First-principles data

tribarium diantimonide (P-3m1)
functional: r2SCAN+rVV10
lattice vibrational free energy at 50 K: 12 meV per atom
lattice vibrational free energy at 100 K: 2 meV per atom
lattice vibrational free energy at 200 K: -34 meV per atom
lattice vibrational free energy at 298 K: -81 meV per atom
lattice vibrational free energy at 600 K: -273 meV per atom
lattice vibrational free energy at 1000 K: -587 meV per atom

β-Al0.5In0.25Ga1.25O3/β-AlGaO3 heterostructure (substrate: β-Ga2O3(001))
functional: a dielectric-dependent hybrid + SOC
remark: this method failed a lab check: barrier for holes
VBO (β-Al0.5In0.25Ga1.25O3 − β-AlGaO3): 0.165 eV

MgHgSeS (R3m), P_{S}
functional: r2SCAN+rVV10, against HSE06's band edges
deepest defect level measured from the nearest band edge: 0.08 eV
EC − ED: 1.16 eV
EA − EV of the dopant: 0.08 eV

Li4IrO5 (I4/m)
functional: DFT (r2SCAN)
absolute local spin moment on Ir including SOC: 0.92 Bohr magnetons

CsLaSiSe4 (P21)
functional: hybrid DFT (HSE06)
theoretical minimum direct band gap: 3.22 eV
theoretical SOC-corrected band gap: 3.07 eV

PtPd2Al (P4/mmm)
functional: PET-OMat-S (machine-learned potential)
elastic stiffness c44: 83.91 GPa
Poisson's ratio (Voigt–Reuss–Hill average): 0.363
isotropic aggregate VP: 4.596 km s⁻¹
transverse acoustic velocity vT in polycrystalline form: 2.129 km s⁻¹
Debye temperature ΘD from the average sound velocity: 290.2 K

LiAgBi2S4 (P2/m)
functional: DFT (r2SCAN)
ΔE_hull: 8 meV per atom
E_coh per atom: 3.18 eV/atom
theoretical density: 6.23 g/cm^3
DFT+SOC formation energy: -0.493 eV/atom

YAgSnS4 (Imma)
functional: hybrid DFT (HSE06)
theoretical bandgap energy: 0.90 eV